r2SCAN predicts that LiNbO3-type magnesium titanium trioxide in R3c (calculated at 300 K) has an a-axis phonon thermal conductivity κph of 13 W/(m K), a κL,b of 13 W/(m K) and a κL along c of 12 W/(m K). In the lab, MgTiO3 (R-3) shows a thermal conductivity of 6.7 W/(m K) (ceramic, 298 K, 1.7% porosity).
r2SCAN+U gives O5TaW in P21/m (remark: the magnetic order is undecided) a magnetic moment of 0.14 μ_B/atom.
r2SCAN gives Al2C2Si3 in Imma a magnetic moment of 0.00 μ_B/atom.
r2SCAN gives Cr5Mo in Cmmm a Vzz at the Mo nucleus of -3.79 ×10²¹ V/m², a Mo quadrupolar asymmetry parameter ηQ of 0.21, a size of the Mo NMR quadrupolar coupling CQ of 2.02 MHz and a highest ν_NQR(Mo) of 0.600 MHz.